Simulation summary

compound & space group & theory & bulk over shear modulus & longitudinal sound speed [km/s] & transverse sound speed [km/s] & mean sound speed [km/s] & Debye temperature [K] & minimum lattice thermal conductivity [W/(m K)] \\
\hline
monoclinic CuInTeS & Cc & r2SCAN+rVV10 & 2.59 & 4.12 & 2.08 & 2.33 & 237 & 0.54 \\